1. trigonal La₂O₃(0001)/Ta₃N₅(001): r2SCAN+rVV10 work of separation 2.15 J/m², shortest distance across 1.90 Å, interface dipole -0.08 eV